| compound | symmetry | theory | result |
|---|---|---|---|
| NaBa3SiS3 | Pban | r²SCAN | unit cell volume 2007 Å³; number of atoms in the cell 64; volume per atom 31.36 Å³ |
| Ti4C2PSe | P-6m2 | r²SCAN | unit cell volume (8 atoms) 104.0 Å³ |
| Ba3Zr2PbO9 | P-3m1 | MACE-MPA-0 (machine-learned potential) | unit cell volume (Z = 1) 236.2 Å³ |
| Ta6Nb4O7 | I4/mmm | r²SCAN | cell volume V 451.5 Å³; number of atoms in the cell 34 |
| Hf2SnS6 | P-1 | PET-OMAD-S+D3(BJ) (machine-learned potential) | unit cell volume 185.9 Å³; number of formula units Z 1 |
| TiHf8 | P6/mmm | HSE | unit-cell volume (9 atoms) 196.2 Å³; volume per atom 21.80 Å³ |
| Pb6Sc7Hf8N12 | P-31m | r²SCAN | volume of the conventional unit cell 524.4 Å³; number of formula units Z 1 |
| NiAl3 | P-6m2 | PET-OMAD-S (machine-learned potential) | cell volume V (4 atoms) 56.75 Å³ |
| Ba2CaHf3O9 | Amm2 | GGA-PBE | cell volume V 440.7 Å³; number of atoms in the cell 30 |
| MgCdSn2As4 | I-4 | r²SCAN+rVV10 | unit cell volume 442.2 Å³; number of formula units Z 2 |
| RuPd4NiSi3 | Amm2 | N12 | unit cell volume (18 atoms) 240.9 Å³ |
| MnRhCoSi | F-43m | MACE-MPA-0 (machine-learned potential) | cell volume V 198.3 Å³; number of atoms in the cell 16 |
| Na2LaSbTe4 | P2/m | DFT-LDA | conventional cell volume (8 atoms) 251.6 Å³; volume per atom 31.45 Å³ |
| Y5ScN6 | C2/m | r²SCAN | unit cell volume (Z = 2) 339.6 Å³ |
| Hf7Sn(CN2)16 | C2 | r²SCANh | unit cell volume (112 atoms) 1792 Å³ |
| NdCuSi | P63/mmc | r²SCAN | cell volume 121.1 Å³; number of atoms in the cell 6 |
| HfWO5 | I4mm | MACE-MPA-0 (machine-learned potential) | cell volume (Z = 2) 279.5 Å³ |
| La4Co3GeC3 | Pm-3n | r²SCAN | cell volume V 422.2 Å³; number of atoms in the cell 22; volume per atom 19.19 Å³ |
| Xe | Fm-3m | SCAN+rVV10 | volume of the unit cell (4 atoms) 233.5 Å³ |
| CoSi | Fm-3m | r²SCAN | cell volume V (8 atoms) 99.11 Å³; volume per atom 12.39 Å³ |
| MoP | P-6m2 | GGA-PBEsol | volume of the conventional unit cell 28.21 Å³; number of formula units Z 1 |
| NaTlZnS2 | C2/m | DFT-LDA | conventional cell volume (20 atoms) 445.1 Å³; volume per atom 22.26 Å³ |
| SrIn2SnO6 | R3 | r²SCAN | unit cell volume (hexagonal axes) 407.4 Å³; number of formula units Z 3; volume per atom 13.58 Å³ |
| Y4CuAl3 | P4/mmm | r²SCAN | unit cell volume 182.7 Å³; number of atoms in the cell 8 |